DFT results

Within MACE-MPA-0 (machine-learned potential), tetragonal Sr3O2Se [I4/mmm] is found to have a cell volume of 278.7 Å³ and a number of formula units Z of 2.
Within PET-OMat-S (machine-learned potential), rhombohedral Mo3V3Sb2 [R32] is found to have a cell volume (hexagonal axes) of 379.2 Å³ and a number of formula units Z of 3.
InAl3P4 [Amm2] was studied in GFN1-xTB (tight binding), where its cell volume (16 atoms) equals 363.4 Å³.
Within r2SCAN+rVV10, CsKLu2O4 [P2/m] is found to have a cell volume (8 atoms) of 130.8 Å³ and a volume per atom of 16.35 Å³.